First-principles data

Q: What does PW91 give for CaMnSe2 in I41/amd?
A: The magnetic moment per formula unit is 0.00 μB.

Q: What does r²SCAN give for IrIn3 in P42/mnm?
A: The magnetic moment per formula unit is 0.00 μB.

Task: estimate the r²SCAN result for KNa2PO4 in I-42m.
Answer: magnetic moment per formula unit 0.00 μB

Task: estimate the GGA-PBEsol result for Mn6Se4TeS in Cm (remark: another spin order may be lower).
Answer: magnetic moment per formula unit 28.89 μB

Task: estimate the r²SCAN result for Fe3Pd8 in Cmmm.
Answer: magnetic moment per formula unit 12.88 μB

Q: What does r²SCAN give for Ga4As2O9 in Cccm?
A: The magnetic moment per formula unit is 0.00 μB.

Task: estimate the r²SCAN result for Mn2Ga2Sn3Si2 in I4/mmm.
Answer: magnetic moment per formula unit 0.00 μB

Task: estimate the GGA-PBE result for SmNiAs in P63/mmc (remark: 4f moments left out).
Answer: magnetic moment per formula unit 0.00 μB

Task: estimate the r²SCAN result for Mo2AlGe2 in P4/mbm.
Answer: magnetic moment per formula unit 0.00 μB

Q: What does r2SCAN+rVV10 give for cesium manganese bromide (CsMnBr3) in P63/mmc (remark: not the ground state)?
A: The magnetic moment per formula unit is 5.0 μB.

Task: estimate the r²SCAN result for Co3V3O8 in R-3m.
Answer: magnetic moment per formula unit 2.00 μB

Q: What does r²SCAN give for Heusler Fe2TiGe?
A: The magnetic moment per formula unit is 0.00 μB.